Simulation summary

r2SCAN + SOC predicts that HgIn₄Br₄ in C2/m has a VB spin splitting of 0.00 meV, an α (VB spin splitting) of 0.00 eV Å, a conduction-electron spin splitting of 0.00 meV and a linear spin-splitting coefficient of the conduction band of 0.00 eV Å.
r2SCAN + SOC gives YIn₃Br₆ in P2₁/c a VB spin splitting of 0.00 meV, an α (VB spin splitting) of 0.00 eV Å, a conduction-electron spin splitting of 0.00 meV and a linear spin-splitting coefficient of the conduction band of 0.00 eV Å.